Simulation summary

crystal; space group; theory; result
CdSeS; Pmn2_1; r2SCAN; conventional cell volume (Z = 2) 141.7 Å³
Ni3AgCu2Al2; Pmmm; r2SCAN; "unit-cell volume (Z = 1) 97.18 Å³; volume per atom 12.15 Å³"
LuYO2Br2; Pmma; r2SCAN; "cell volume V 248.8 Å³; number of atoms in the cell 12"
Cs2MoBr5I; I4mm; PBEsol; "unit-cell volume (18 atoms) 620.9 Å³; volume per atom 34.50 Å³"